When tetragonal NbRu2Ni in P4/mmm is calculated with HSE03, the cell volume V (Z = 1) is 54.04 Å³.
When Sc2GeSe4 in P-1 is calculated with DFT-PBEsol, the cell volume (14 atoms) is 325.5 Å³ and the volume per atom is 23.25 Å³.
When FePt3Pd3 in Cm is calculated with EAM (force field), the cell volume V (Z = 2) is 198.9 Å³ and the volume per atom is 14.21 Å³.
We ran DFT (r2SCAN) on rhombohedral Sc3CoNi8 in R3m and found that its unit-cell volume (hexagonal axes, Z = 3) is 462.6 Å³ and its volume per atom is 12.85 Å³.
When rhombohedral CdHg2Zn2Se5 in R3m is calculated with hybrid DFT (HSE06), the conventional cell volume (hexagonal axes) is 803.6 Å³ and the number of formula units Z is 3.
We ran optPBE-vdW on tetragonal Rb5AuI4 in I4/mmm and found that its cell volume is 993.7 Å³ and its number of formula units Z is 2.
We ran DFT-PBEsol on tetragonal CrCoPd2 in P4/mmm (remark: doubtful) and found that its unit cell volume is 52.34 Å³, its number of atoms in the cell is 4 and its volume per atom is 13.09 Å³.
We ran EAM (force field) on monoclinic MoAg in P2_1/m (remark: doubtful) and found that its unit-cell volume (Z = 2) is 69.87 Å³.
When W3Mn in Cmmm is calculated with hybrid DFT (HSE06) (remark: doubtful), the volume of the conventional unit cell is 125.4 Å³, the number of formula units Z is 2 and the volume per atom is 15.68 Å³.
When AlAs is calculated with SCAN, the volume of the unit cell is 182.3 Å³ and the number of formula units Z is 4.
We ran LDA+U on Na2FeO3 in Cmc21 and found that its volume of the unit cell is 319.8 Å³ and its number of formula units Z is 4.
We ran Stillinger-Weber (force field) on tetragonal Hg4SSe2Te in I-42m and found that its cell volume V is 916.0 Å³ and its number of formula units Z is 4.
When triclinic CoNi2Sb8 in P-1 is calculated with DFT-PBEsol, the cell volume V (11 atoms) is 239.0 Å³.
When orthorhombic Sc3MgO in Pmmm is calculated with DFT (r2SCAN), the cell volume (5 atoms) is 92.95 Å³ and the volume per atom is 18.59 Å³.
We ran DFT-PBEsol on M'-YTaO4 in P2/c and found that its conventional cell volume is 145.3 Å³ and its number of formula units Z is 2.
When monoclinic TeO2 in C2 is calculated with DFT (r2SCAN) (remark: doubtful: it relaxed to a cell whose proportions differ from the given one's by over 8%), the unit-cell volume (12 atoms) is 191.0 Å³.
We ran r²SCAN+U on A-site-ordered perovskite HoCu3Mn4O12 and found that its conventional cell volume is 381.2 Å³ and its number of formula units Z is 2.
When cubic InGeTe2 in Fd-3m is calculated with DFT (r2SCAN), the conventional cell volume (64 atoms) is 1815 Å³.
When C6H7NO5 in P-1 is calculated with r²SCAN+rVV10, the unit cell volume (76 atoms) is 658.9 Å³.
We ran DFT (r2SCAN) on orthorhombic K3NaLa4O8 in Pmm2 and found that its unit cell volume (16 atoms) is 290.6 Å³ and its volume per atom is 18.16 Å³.
We ran hybrid DFT (HSE06) on Hf5C4O in R-3m and found that its conventional cell volume (hexagonal axes) is 372.2 Å³ and its number of formula units Z is 3.
When cubic Sb in Pm-3m is calculated with CHGNet 0.3.0 (machine-learned potential), the conventional cell volume is 30.23 Å³ and the number of atoms in the cell is 1.
We ran DFT-PBE on orthorhombic TaNb2P3 in Amm2 and found that its unit cell volume (12 atoms) is 192.0 Å³.
When In6AlAs7 in I-4m2 is calculated with SevenNet-0 (machine-learned potential), the cell volume V (28 atoms) is 802.6 Å³.